Within PET-MAD-S 1.6 (machine-learned potential), Cd2SnSiAs4 (I-42m) is found to have a volume of 26.2 Å³/atom.